Simulation summary

1. monoclinic CaLaO2(O2) (Cm, #8): r2SCAN meta-GGA energy above hull 113 meV/atom, cohesive energy 5.43 eV/atom, density 4.37 g/cm³
2. monoclinic Ac2N2Se (C2/c, #15): r2SCAN meta-GGA energy above hull 0.0 meV/atom, cohesive energy 5.46 eV/atom, density 8.42 g/cm³, formation energy with spin-orbit coupling -1.617 eV/atom
3. tetragonal RaPm2PdO5 (P4/mbm, #127): r2SCAN meta-GGA (remark: 4f levels left out) energy above hull 0.0 meV/atom, density 8.60 g/cm³, formation energy with spin-orbit coupling -2.848 eV/atom
4. triclinic C12H16NiO2S8 (P-1, #2): r2SCAN+rVV10 energy above hull 202 meV/atom, cohesive energy 4.33 eV/atom, density 1.81 g/cm³
5. LiAu3TiTe4 (P-43m): r2SCAN+rVV10 energy above hull 63 meV/atom, cohesive energy 3.55 eV/atom, density 7.69 g/cm³, formation energy with spin-orbit coupling -0.431 eV/atom
6. CuTi3Sn2(PO4)6 (P1): r2SCAN+U energy above hull 39 meV/atom, density 3.61 g/cm³, formation energy with spin-orbit coupling -2.522 eV/atom
7. triclinic Sr2CoC4 (P-1, #2): r2SCAN meta-GGA energy above hull 106 meV/atom, cohesive energy 5.56 eV/atom, density 4.15 g/cm³
8. hexagonal BeCrCm3S7 (P6_3, #173): r2SCAN meta-GGA energy above hull 32 meV/atom, cohesive energy 5.09 eV/atom, density 6.84 g/cm³, net moment 0.00 μB per formula unit, formation energy with spin-orbit coupling -1.794 eV/atom
9. monoclinic TlTiSnCl6 (C2/c, #15): r2SCAN+U+rVV10 energy above hull 44 meV/atom, density 3.71 g/cm³, formation energy with spin-orbit coupling -1.432 eV/atom
10. TeSeO (P21/m): r2SCAN+rVV10 energy above hull 82 meV/atom, cohesive energy 3.17 eV/atom, density 5.98 g/cm³, formation energy with spin-orbit coupling -0.472 eV/atom
11. monoclinic In2UI4Cl2 (C2/m, #12): r2SCAN+rVV10 energy above hull 91 meV/atom, cohesive energy 3.30 eV/atom, density 5.13 g/cm³, formation energy with spin-orbit coupling -1.097 eV/atom
12. orthorhombic K3Cu3Th2S7 (Cmcm, #63): r2SCAN meta-GGA energy above hull 0.0 meV/atom, cohesive energy 4.65 eV/atom, density 4.66 g/cm³, formation energy with spin-orbit coupling -1.533 eV/atom
13. tetragonal AgFeOSe (P4/nmm, #129): r2SCAN meta-GGA energy above hull 63 meV/atom, cohesive energy 4.01 eV/atom, density 6.31 g/cm³
14. orthorhombic Ba4In6O13 (Iba2, #45): r2SCAN meta-GGA energy above hull 32 meV/atom, cohesive energy 4.78 eV/atom, density 6.61 g/cm³
15. monoclinic NaTl3Cu4Te2O12 (C2/m, #12): r2SCAN+U energy above hull 0.0 meV/atom, density 7.21 g/cm³, formation energy with spin-orbit coupling -1.057 eV/atom
16. Ti2PdPtSn2 (Pm): r2SCAN meta-GGA energy above hull 1 meV/atom, cohesive energy 5.06 eV/atom, density 8.93 g/cm³, formation energy with spin-orbit coupling -0.782 eV/atom